Computed values

r²SCAN+U gives O'3-NaNiO₂ a constant-volume specific heat (Cv, 298 K) of 0.679 J/(g K).
HSE06+SOC predicts that electrons in CuPO3 in R-3 has a thermopower at 300 K for a doping level of 1e+18 cm⁻³ of -475 μV/K, a thermopower at 300 K for a doping level of 1e+19 cm⁻³ of -280 μV/K, a thermopower at 300 K for a doping level of 1e+20 cm⁻³ of -110 μV/K and a thermopower at 300 K for a doping level of 1e+21 cm⁻³ of -24 μV/K.
DFT (r2SCAN) predicts that Cs₂Ce(AsO₄)₂ in No. 141 has a first-neighbor distance r(As–O) of 1.69 Å, a first-neighbor distance r(Ce–O) of 2.32 Å and a first-neighbor distance r(Cs–O) of 2.98 Å.
r²SCAN+rVV10 predicts that C₆H₁₆GeI₂P₂ in No. 2 has an energy separation between the two highest valence bands of 0.08 eV.
DFT (r2SCAN) predicts that Fe3SnGe in R-3m has a reflectance at 450 nm of 49 %, a reflectance at 550 nm of 57 %, a reflectance at 633 nm of 58 % and a reflectance at 650 nm of 58 %.
DFT (r2SCAN) gives TiNb₆Mo₅ in No. 65 a Re(ε) at 633 nm of -2.3 and an imaginary part of the dielectric function at 633 nm of 23.
r²SCAN+rVV10 gives C₇H₉N in No. 78 a Vzz(N) of -9.07 ×10²¹ V/m², an electric field gradient asymmetry η at the nitrogen nucleus of 0.37, an absolute value of eQV_zz/h at the nitrogen nucleus of 4.48 MHz and a frequency of the uppermost N NQR line of 3.77 MHz.
r²SCAN+rVV10 gives CsTl₂PbCl₅ in No. 71 a Pb 6s-band center vs. VBM (occupied states) of -6.28 eV, a Pb 6p PDOS per atom integrated over occupied states of 1.3, a Cl 3p PDOS per atom integrated over occupied states of 5.5 and a Cl 3p-band center vs. VBM (occupied states) of -2.35 eV.
DFT (r2SCAN) predicts that Sr2Au2In in C2/c has an electronic DOS at the Fermi energy of 0.62 per eV per atom.
TM predicts that HfNb₂Au₉ in No. 164 (fixed Nb₂VAu₉ cell) (remark: doubtful: a missing or small moment may come from starting with too little spin, or none) has a DOS within ~0.4 eV of EF of 1.387 states/eV per atom.
r²SCAN+rVV10 predicts that Pb₂US₄ in No. 55 has a Vzz(Pb) of 8.23 ×10²¹ V/m² and an electric field gradient asymmetry η at the lead nucleus of 0.87.
DFT (r2SCAN) gives CaLa₃Ni₁₄ in No. 160 an avg. Bader charge (Ca) of 1.25 e, an avg. Bader charge (La) of 1.34 e and an avg. Bader charge (Ni) of -0.38 e.